Calculated properties

HSE gives Al2VHf3C2 (P3m1, no. 156) a frequency of the lowest Γ-point optical mode (negative values denote imaginary frequencies) of 61.57 cm^-1.
r²SCAN predicts that Ir3MgB4 (Cmcm, no. 63) has a mean net atomic charge of Mg from Bader analysis of 1.69 e, a mean net atomic charge of Ir from Bader analysis of -0.66 e and a mean net atomic charge of B from Bader analysis of 0.08 e.
r²SCAN predicts that Am3Ba4NaO12 (Im-3m, no. 229) has an n-type DOS effective mass of 18 m0, a NC (300 K) of 1.9e+21 cm^-3, an energy separation to the next conduction band of the same spin of 0.00 eV, a valence-band hole effective mass of 13 m0, a density-of-states mass md* for holes of 15 m0 and a valence band effective density of states Nv at 300 K of 1.5e+21 cm^-3.
r2SCAN+rVV10 gives C8H8NO9Pr (P-1, no. 2) a hole effective mass at 21° from [1−10] of 5.4 m0 and a hole effective mass at 13° from [110] of 32 m0.
RPA@r2SCAN predicts that AlFe3SiGe (P4mm, no. 99) has a total energy with respect to the P4/mmm-ordered phase of -13.31 meV atom⁻¹.
r²SCAN predicts that FeSbAs (P21/c) has an E_form of -0.02 eV per atom.
r2SCAN+rVV10 predicts that melt-quenched amorphous SnO2–In2O3–ZnO–Al2O3 (48.4 mol% SnO2, 13.7 mol% In2O3, 27.3 mol% ZnO, 10.6 mol% Al2O3) (remark: a learned potential made the glass) has a mass density (ρ) of 5.94 g/cc.
HSE06 with spin–orbit coupling predicts that Sn2Mg2As3P (C2, no. 5) has an intrinsic Seebeck coefficient at 900 K of -522 μV/K.